Task: estimate the r2SCAN result for Mn5B6 [Cmmm].
Answer: net moment 11.30 μB/formula unit

Task: estimate the r2SCAN result for tetragonal Na3PS4 [P-421c].
Answer: net moment 0.00 μB/formula unit

Q: What does HSE06 give for Na2YCuSe3 [P21/m]?
A: The net moment is 0.00 μB/formula unit.

Task: estimate the HSE06 result for thortveitite (Sc2Si2O7) [C2/m].
Answer: net moment 0.00 μB/formula unit